Q: What does DFT (r2SCAN) give for Fe3Co in P4/mmm?
A: The E_form is -0.13 eV per atom.

Q: What does r²SCAN+U give for SrMgVO5 in P212121?
A: The E_form is -2.67 eV per atom.